Computed values

cadmium cyanamide (CdCN2) (P6_3/mmc) by the Bethe-Salpeter equation (on r2SCAN's bands) => binding energy of the lowest singlet exciton by the Bethe-Salpeter equation 0.434 eV, separation of the lowest singlet from the first that isn't dark 434 meV
RbScO2 (P6_3/mmc), gap: G0W0 by the Bethe-Salpeter equation (on r2SCAN's bands) => binding energy of the lowest singlet exciton by the Bethe-Salpeter equation 0.762 eV, height of the first bright exciton above the lowest singlet 45 meV, separation of the lowest singlet from the first that isn't dark 45 meV, total oscillator strength of the first bright exciton 1.44 per nm³, best-polarised oscillator strength of the first bright exciton 2.2 per nm³, height of the lowest singlet exciton above the lowest triplet 173.4 meV
Rb12Th6Se19 (Cm) by the Bethe-Salpeter equation (on r2SCAN's bands) => binding energy of the lowest singlet exciton by the Bethe-Salpeter equation 0.991 eV, height of the lowest singlet exciton above the lowest triplet 289.7 meV, separation of the lowest singlet from the first that isn't dark 659 meV, height of the first bright exciton above the lowest singlet 677 meV